First-principles data

Calculations on substitutional As on Ge or Si sites at the Si0.75Ge0.25/Si(110) interface (1.19×10¹⁴ atoms/cm²) with HSE06 (remark: the alloy is an ordered stand-in) yield an E(Si site, interior of Si) − E(main interface site) of 0.03 eV, a relative energy E_rel at the germanium site in the 1st atomic plane of Si0.75Ge0.25 (main interface site taken as zero) of 0.00 eV, an energy for Ge-site substitution in the second Si0.75Ge0.25 atomic layer with respect to the main interfacial site of 0.00 eV and an energy difference ΔE (Ge site in the bulk-like region of Si0.75Ge0.25 minus main interfacial site) of -0.02 eV. Calculations on La8Sb4Te3 in C2/m with r2SCAN+rVV10 yield a product of resistivity and electron mean free path along the least favourable axis of 37.5 ×10⁻¹⁶ Ω m². With r2SCAN, we obtain for Y2Zn3In3 in Pmmm an EFG tensor eigenvalue Vzz for Y of -0.56 ×10²¹ V/m² and an EFG asymmetry parameter η at the Y site of 0.77. Calculations on InSiTe3 in P-31m ([11-20]–[1-100] shear strain: +1.5%) with HSE06+D3(BJ) yield an absorption edge at α = 10 μm⁻¹ of 1.845 eV, a spectral reflectance at 589 nm of 37.35 %, a 589 nm refractive index of 3.913, an extinction coefficient κ (λ = 589 nm) of 0.919, a 193 nm refractive index of 1.713 and an extinction coefficient κ (λ = 193 nm) of 2.593.